Calculated properties

formula  space group  case  theory  remark  result
(331)-oriented vacancy-ordered double perovskite rubidium hexachlorozirconate surface  -  outermost layer 2 Cl (out of RbCl₃), subsurface RbCl (out of RbCl₃) and Zr, from the bulk band edges  r2SCAN+rVV10  -  surface electron affinity 3.6 eV
PbSnSSe  R3m  -  vdW-DF2  doubtful: the cells may differ in a second way, such as a distortion that only some of them made, so their differences needn't come from the stated change; without LO-TO splitting  highest zone-center phonon frequency 211 cm-1
ordered AlP₀.₇₅As₀.₂₅  Amm2  -  optPBE-vdW  -  lowest optical phonon at the zone centre (negative if imaginary) 88.40 cm⁻¹
Al₁₁O₁₅N  P1  carbon dopant on a nitrogen site  r2SCAN with HSE06 band edges  -  emission width at 300 K (hole capture at charge -1) 0.78 eV
CeCuGeH  P3̄m1  -  hybrid DFT (HSE06)  -  calculated band gap 0.0 eV
Sr₃Ag₂Ga₉  Immm  -  DFT (r2SCAN)  -  interband ε2 (3 eV) 15; interband ε2 (5 eV) 4.5
Ni₆BP₂  P6̄2m  -  DFT (r2SCAN)  -  colour CIELAB (L*) 78; colour CIELAB (a*) -1; colour CIELAB (b*) -1; colour CIELAB (C*) 1
LaYGaGe  C2  -  MACE-MPA-0 (machine-learned potential)  -  volume 25 Å³/atom